DFT results

La₂AgAl₇ (space group #99) | r²SCAN | cell volume V (Z = 1) 211.4 Å³